Compound	Symmetry	Case	Functional	Coherence fraction κC/(κP + κC) at 300 K from r2SCAN BTE calculations with one element's mass modified [%]	Four-phonon scattering fraction for heat-carrying modes at 300 K from the Boltzmann transport equation with r2SCAN and an altered atomic mass for one element [%]	Phonon mean free path at 50% cumulative lattice thermal conductivity at 300 K (BTE, r2SCAN, one element's mass changed) [nm]	Lattice thermal conductivity along the a axis at 300 K from the Boltzmann transport equation in r2SCAN with the atomic mass of one element changed [W/mK]	b-axis lattice thermal conductivity at 300 K (BTE, r2SCAN) with the atomic mass of one element changed [W/mK]	Lattice thermal conductivity along the c axis at 300 K (BTE, r2SCAN, one element's mass modified) [W/mK]
spinel CdAl₂S₄	-	temperature: 300, mass of: Cd, mass: 24.3	Boltzmann equation in r²SCAN, with Cd's mass set to 24.3	7.00	4.0	73.1	9.15	9.15	9.15
perovskite KTaO₃	-	temperature: 300, mass of: K, mass: 204.4	Boltzmann equation in r²SCAN, with K's mass set to 204.4	6.19	23.7	6.4	9.12	9.12	9.12
rhombohedral ordered MgSe₀.₇₅S₀.₂₅	No. 160	temperature: 300, mass of: Mg, mass: 87.6	Boltzmann equation in r²SCAN+rVV10, with Mg's mass set to 87.6	1.35	13.3	83.7	12.00	12.00	9.96
tetragonal BaLa₂PtO₅	No. 127	temperature: 300, mass of: Ba, mass: 40.0	Boltzmann equation in r²SCAN, with Ba's mass set to 40	16.15	10.4	9.0	2.55	2.55	3.16
monoclinic AlMoO₄	No. 12	temperature: 300, mass of: Mo, mass: 183.8	Boltzmann equation in r²SCAN, with Mo's mass set to 183.8	2.23	2.8	54.1	19.48	34.91	20.49
rhombohedral CdGa₄Sb₄S	No. 160	temperature: 300, mass of: S, mass: 79.0	Boltzmann equation in r²SCAN+rVV10, with S's mass set to 79	1.05	16.6	96.8	11.74	11.74	7.49
tetragonal Be₃As₂	No. 137	temperature: 300, mass of: Be, mass: 24.3	Boltzmann equation in r²SCAN, with Be's mass set to 24.3	9.49	12.4	21.1	8.23	8.23	5.32